First-principles data

With r2SCAN+U, we obtain for NiPtHfO$_{6}$ in P4$_{2}$nm, no. 102 an energy above the convex hull of 128 meV atom⁻¹, a mass density of 8.68 g/cm³ and an E$_{form}$ (SOC) of -1.707 eV per atom.

With r2SCAN+U, we obtain for Sr$_{2}$FeAs$_{2}$O$_{6}$ in C2/m, no. 12 an energy above the convex hull of 157 meV atom⁻¹ and a mass density of 5.04 g/cm³.

Calculations on Li$_{4}$BiInO$_{6}$ in C2, no. 5 with r2SCAN meta-GGA yield an energy above the convex hull of 0.0 meV atom⁻¹, a cohesive energy E$_{c}$ of 4.10 eV per atom, a mass density of 5.91 g/cm³ and an E$_{form}$ (SOC) of -1.730 eV per atom.

With r2SCAN+rVV10, we obtain for CaSc$_{2}$Te$_{4}$ in P2/m, no. 10 an energy above the convex hull of 19 meV atom⁻¹, a cohesive energy E$_{c}$ of 4.51 eV per atom, a mass density of 4.88 g/cm³ and an E$_{form}$ (SOC) of -1.552 eV per atom.

With r2SCAN meta-GGA, we obtain for Sc$_{3}$C$_{2}$Br in P6$_{3}$/mmc, no. 194 an energy above the convex hull of 0.0 meV atom⁻¹, a cohesive energy E$_{c}$ of 5.84 eV per atom and a mass density of 4.20 g/cm³.

Calculations on CsBiCuCl$_{6}$ in C2, no. 5 with r2SCAN+U+rVV10 yield an energy above the convex hull of 62 meV atom⁻¹, a mass density of 3.46 g/cm³ and an E$_{form}$ (SOC) of -1.209 eV per atom.

With r2SCAN+rVV10, we obtain for Ba4BiPBr2 in P2/m an energy above the convex hull of 47 meV atom⁻¹, a cohesive energy E$_{c}$ of 4.00 eV per atom, a mass density of 4.96 g/cm³ and an E$_{form}$ (SOC) of -1.751 eV per atom.

With r2SCAN meta-GGA, we obtain for NaCr3V2Se8 in C2/m an energy above the convex hull of 22 meV atom⁻¹, a cohesive energy E$_{c}$ of 3.89 eV per atom and a mass density of 5.12 g/cm³.

With r2SCAN+rVV10, we obtain for BaPtCl$_{4}$ in I$\bar{4}$m2, no. 119 an energy above the convex hull of 77 meV atom⁻¹, a cohesive energy E$_{c}$ of 4.02 eV per atom, a mass density of 4.21 g/cm³ and an E$_{form}$ (SOC) of -1.743 eV per atom.

Calculations on rubidium lanthanum cerium sulfide (Rb2LaCeS4) in P2/m with r2SCAN+rVV10 yield an energy above the convex hull of 0.0 meV atom⁻¹, a cohesive energy E$_{c}$ of 4.98 eV per atom and a mass density of 4.00 g/cm³.

With r2SCAN meta-GGA, we obtain for SrCa(CO3)2 in C2/c an energy above the convex hull of 15 meV atom⁻¹, a cohesive energy E$_{c}$ of 6.05 eV per atom and a mass density of 3.29 g/cm³.

Calculations on KCdInCl4 in P21/m with r2SCAN+rVV10 yield an energy above the convex hull of 95 meV atom⁻¹, a cohesive energy E$_{c}$ of 2.94 eV per atom and a mass density of 3.27 g/cm³.

With r2SCAN meta-GGA, we obtain for Hf$_{2}$Pd$_{2}$AlSb in I$\bar{4}$2d, no. 122 an energy above the convex hull of 0.0 meV atom⁻¹, a cohesive energy E$_{c}$ of 5.28 eV per atom, a mass density of 9.80 g/cm³ and an E$_{form}$ (SOC) of -0.765 eV per atom.

With r2SCAN meta-GGA, we obtain for ZrTiIr$_{2}$Sb$_{2}$ in Pm, no. 6 an energy above the convex hull of 12 meV atom⁻¹, a cohesive energy E$_{c}$ of 5.96 eV per atom, a mass density of 10.5 g/cm³ and an E$_{form}$ (SOC) of -0.998 eV per atom.

Calculations on NaCaFe$_{2}$Si$_{4}$O$_{12}$ in P1, no. 1 with r2SCAN+U yield an energy above the convex hull of 1 meV atom⁻¹ and a mass density of 3.61 g/cm³.

Calculations on AcNiTcO$_{6}$ in P312, no. 149 with r2SCAN+U yield an energy above the convex hull of 51 meV atom⁻¹, a mass density of 6.47 g/cm³ and an E$_{form}$ (SOC) of -2.113 eV per atom.

Calculations on LiInSnCl$_{6}$ in P$\bar{3}$1c, no. 163 with r2SCAN+rVV10 yield an energy above the convex hull of 23 meV atom⁻¹, a cohesive energy E$_{c}$ of 3.24 eV per atom, a mass density of 3.37 g/cm³ and an E$_{form}$ (SOC) of -1.500 eV per atom.

Calculations on RbSrCrO$_{4}$ in P2$_{1}$/m, no. 11 with r2SCAN+U yield an energy above the convex hull of 56 meV atom⁻¹ and a mass density of 3.77 g/cm³.

With r2SCAN+rVV10, we obtain for Tl$_{3}$Ca$_{2}$NpSe$_{6}$ in C2/m, no. 12 an energy above the convex hull of 47 meV atom⁻¹, a cohesive energy E$_{c}$ of 4.05 eV per atom, a mass density of 6.77 g/cm³ and an E$_{form}$ (SOC) of -1.307 eV per atom.

Calculations on C$_{4}$H$_{3}$Cl$_{4}$O$_{4}$Rb in P$\bar{1}$, no. 2 with r2SCAN+rVV10 yield an energy above the convex hull of 183 meV atom⁻¹, a cohesive energy E$_{c}$ of 4.33 eV per atom and a mass density of 2.34 g/cm³.

Calculations on C$_{3}$H$_{9}$Br$_{2}$N in P2$_{1}$/c, no. 14 with r2SCAN+rVV10 yield an energy above the convex hull of 92 meV atom⁻¹, a cohesive energy E$_{c}$ of 3.73 eV per atom and a mass density of 2.21 g/cm³.

Calculations on Rb$_{3}$La$_{2}$CeO$_{6}$ in C2/m, no. 12 with r2SCAN+U yield an energy above the convex hull of 0.0 meV atom⁻¹ and a mass density of 5.45 g/cm³.

With r2SCAN meta-GGA, we obtain for Pr$_{2}$Mn$_{3}$Sb$_{4}$S$_{12}$ in P$\bar{1}$, no. 2 (remark: 4f levels left out) an energy above the convex hull of 9 meV atom⁻¹, a mass density of 4.62 g/cm³, a net moment of the non-4f electrons of 0.00 μB per formula unit and an E$_{form}$ (SOC) of -1.019 eV per atom.

With r2SCAN meta-GGA, we obtain for BaAgPdF$_{6}$ in P1, no. 1 an energy above the convex hull of 20 meV atom⁻¹, a cohesive energy E$_{c}$ of 3.93 eV per atom and a mass density of 6.03 g/cm³.

With r2SCAN+rVV10, we obtain for LiPb$_{2}$SbTe$_{4}$ in P2/m, no. 10 an energy above the convex hull of 34 meV atom⁻¹, a cohesive energy E$_{c}$ of 3.05 eV per atom, a mass density of 7.07 g/cm³ and an E$_{form}$ (SOC) of -0.429 eV per atom.

With r2SCAN+rVV10, we obtain for C$_{20}$H$_{30}$N$_{10}$P$_{2}$PtS$_{2}$ in P$\bar{1}$, no. 2 an energy above the convex hull of 240 meV atom⁻¹, a cohesive energy E$_{c}$ of 4.52 eV per atom, a mass density of 2.04 g/cm³ and an E$_{form}$ (SOC) of -0.038 eV per atom.

In the lab, CdI2 (CdI2 type, P-3m1) shows a formation enthalpy of -48 kcal/mol (298 K). In the lab, CdI2 (phase not stated) shows a cohesive energy of 1.77 eV per atom. In the lab, CdI2 (α, hexagonal) shows a density of 5.67 g/cm³ (303 K). With r2SCAN+rVV10, we obtain for 6H-cadmium diiodide in P3m1, no. 156 an energy above the convex hull of 0.0 meV atom⁻¹, a cohesive energy E$_{c}$ of 2.12 eV per atom, a mass density of 5.65 g/cm³ and an E$_{form}$ (SOC) of -0.696 eV per atom.

Calculations on Tl2MnGeSe4 in I-42m with r2SCAN+rVV10 yield an energy above the convex hull of 0.0 meV atom⁻¹, a cohesive energy E$_{c}$ of 3.45 eV per atom, a mass density of 6.74 g/cm³ and an E$_{form}$ (SOC) of -0.530 eV per atom.

Calculations on NaTl$_{4}$Br$_{5}$ in Immm, no. 71 with r2SCAN+rVV10 yield an energy above the convex hull of 38 meV atom⁻¹, a cohesive energy E$_{c}$ of 2.88 eV per atom, a mass density of 6.10 g/cm³ and an E$_{form}$ (SOC) of -1.018 eV per atom.

With r2SCAN meta-GGA, we obtain for MgNbRuAl in F$\bar{4}$3m, no. 216 an energy above the convex hull of 103 meV atom⁻¹, a cohesive energy E$_{c}$ of 4.88 eV per atom and a mass density of 6.58 g/cm³.

Calculations on BaSi7P10 in P1 with r2SCAN meta-GGA yield an energy above the convex hull of 0.0 meV atom⁻¹, a cohesive energy E$_{c}$ of 4.18 eV per atom and a mass density of 2.87 g/cm³.

With r2SCAN meta-GGA, we obtain for perovskite strontium hafnium sulfide an energy above the convex hull of 0.0 meV atom⁻¹, a cohesive energy E$_{c}$ of 5.50 eV per atom, a mass density of 5.28 g/cm³ and an E$_{form}$ (SOC) of -2.096 eV per atom.